First-principles data

Task: estimate the r2SCAN+rVV10 result for a bilayer with SnSe2 on top of MoSi2N4.
Answer: interlayer binding energy 15.90 meV/Å², interlayer spacing 3.434 Å and interfacial dipole shift 0.121 eV

Task: estimate the HSE06 result for an Al atom occupying a Si lattice site (site 4 of 5) in SnSi9 (space group Cm) (on 1 of 45 sublattice sites) (remark: doubtful).
Answer: substitution energy 0.76 eV

Q: What does PBEsol give for orthorhombic UB2C?
A: The average DOS within approximately ±0.2 eV of the Fermi level is 1.059 states/eV per atom.

Q: What does r2SCAN give for HfMnGa5 (space group P4/mmm)?
A: The mean atomic volume is 16.4 A^3/atom.

Task: estimate the HSE06 result for Rh2FeSn (space group Fm-3m).
Answer: calculated VBM–CBM gap 0.00 eV

Q: What does r2SCAN give for Pd2Cu2Zn3 (space group C2/m)?
A: The mean atomic volume is 13.3 A^3/atom.

Q: What does r2SCAN give for the (001) surface plane of Ti3B4 (space group Immm)?
A: The surface energy per unit area is 2.32 J/m².

Q: What does rev-vdW-DF2 give for InGaSSe (space group R3m)?
A: The electron effective mass is 0.12 m_e.

Q: What does HSE06 give for Rb2CoAgH6 (space group P-3m1)?
A: The calculated direct band gap is 3.56 eV and the calculated band gap in the presence of spin-orbit coupling is 3.55 eV.

Q: What does r2SCAN give for Cs2ThCl5I (space group I4mm)?
A: The hole effective mass (harmonic mean over directions) is 1.271 m_e and the maximum zone-centre vibrational frequency of the computational cell is 291.8 cm-1.

Task: estimate the r2SCAN result for SrCaMg2Sn2 (space group P-3m1).
Answer: ⟨q_Bader⟩(Sr) 1.38 e, ⟨q_Bader⟩(Ca) 1.29 e, ⟨q_Bader⟩(Mg) 1.39 e and ⟨q_Bader⟩(Sn) -2.72 e

Task: estimate the r2SCAN result for Gd2Ti4O11 (space group C2/c) (at 600 K).
Answer: cutoff frequency for 50% of the phonon heat transport 53 cm-1 and cutoff frequency for 90% of the phonon heat transport 282 cm-1

Q: What does AM05 give for a Sb atom occupying an As lattice site in CaYNi2As2 (space group P-3m1) (dopant: Sb, 25%)?
A: The average DOS within approximately ±0.4 eV of the Fermi level is 0.633 states/eV per atom.

Task: estimate the HSE06 result for BaGeSiO5 (space group P21/c).
Answer: mean atomic volume 16.0 A^3/atom

Q: What does r2SCAN give for UV2Al20 (space group Fd-3m)?
A: The magnitude of the U spin magnetic moment with spin-orbit coupling is 2.02 μB.

Task: estimate the r2SCAN result for Ca3MgNi14 (space group R3m).
Answer: mean atomic volume 13.6 A^3/atom

Q: What does PBEsol+SOC give for a Sb atom occupying a S lattice site (site 1 of 2) in GaPO2S2 (space group P1) (on 1 of 12 sublattice sites)?
A: The cell spin magnetic moment is 0.992 μB, the maximum local spin moment is 0.310 μB and the largest magnitude of the atomic orbital moment μ_L is 0.007 μB.

Q: What does BEEF-vdW give for Ir2NiCuAl6 (space group Amm2)?
A: The reflectance R at λ = 589 nm is 45.58 %, the index of refraction at 589 nm is 3.177, the absorption index k at 589 nm is 2.430, the index of refraction at 193 nm is 1.857 and the absorption index k at 193 nm is 2.520.

Q: What does HSE06 give for a neutral H interstitial defect in RhPt2 (space group I4/mmm) (27-atom supercell)?
A: The average DOS within approximately ±0.4 eV of the Fermi level is 1.141 states/eV per atom.

Q: What does r2SCAN+U give for the (0001) surface plane of Fe2BP3O12 (space group P63/m) (top layer Fe, then 3 O)?
A: The unoccupied surface-state depth (E_c − E_ss) is 1.75 eV and the half the trace of the surface stress tensor (tensile positive) is -0.6 N/m.

Q: What does PBEsol give for In4AsP3 (space group Pm-3m) (-2% strain applied along the [110] axis)?
A: The lowest q = 0 optical phonon frequency ν_opt (minus sign if imaginary) is 36.07 cm-1.

Q: What does r2SCAN give for TiTaSnC (space group P63mc)?
A: The bulk elastic modulus is 167 GPa.

Task: estimate the PBEsol result for Cs2GeClBr3 (space group Immm) (-2% biaxial strain in the (001) plane).
Answer: electron effective mass 0.15 m_e

Task: estimate the r2SCAN result for Sr2Ru7B8 (space group P42/m).
Answer: color coordinate L* 74, color coordinate a* 0.00, CIELAB b* 2 and C* value in CIELAB color space 2